First-principles data

r2SCAN gives cubic TiTaRu2 [Fm-3m] a unit cell volume of 241.1 Å³, a number of formula units Z of 4 and a volume per atom of 15.07 Å³.